r²SCAN predicts that BaLa in P4/nmm, tetragonal has an absorption of a small sphere in water (400 to 700 nm) of 29 μm²/μm³ and an absorption of a small sphere in water (700 to 1350 nm) of 6.1 μm²/μm³.
r²SCAN predicts that MoNbSi in P-62m, hexagonal (remark: metallic, and in good metals electrons carry most of the heat) has an electronic thermal conductivity by Wiedemann Franz at 300 K of 11 W/(m K), a bulk over shear modulus of 1.89, a longitudinal sound speed of 7.08 km/s, a transverse sound speed of 3.94 km/s, a mean sound speed of 4.39 km/s, a Debye temperature of 526 K and a minimum lattice thermal conductivity of 1.3 W/(m K).
AM05 gives PtTe5 in Cmmm, orthorhombic a density of states within about 0.2 eV of the Fermi level of 0.328 states/eV per atom.
r²SCAN predicts that CuGaHfSe3 in Cmcm, orthorhombic has a distance to the next valence band of 0.00 eV.